First-principles data

compound & symmetry & functional & remark & result \\
\hline
PtSnTe & Pca21 & r²SCAN + SOC & The undoped crystal's own electrons and holes change the coefficient by 10 μV/K or more up to 10¹⁹ per cm³ at 300 K, up to 10²⁰ at 600 K and up to 10²⁰ at 900 K, and the second set's often at heavier doping and lower temperature too. Those values hang on the gap, and on giving electrons and holes the same relaxation time. r2SCAN usually makes a gap too narrow. HSE06 gives these bands a gap of 0.17 eV & intrinsic Seebeck coefficient along the c axis at 300 K 41 μV/K; intrinsic Seebeck coefficient along the c axis at 600 K 46 μV/K; intrinsic Seebeck coefficient along the c axis at 900 K 14 μV/K \\
AlBaGeF & P4/nmm, no. 129 & HSE06 + SOC & - & intrinsic Seebeck coefficient at 300 K 16 μV/K; intrinsic Seebeck coefficient at 600 K 34 μV/K; intrinsic Seebeck coefficient at 900 K 39 μV/K \\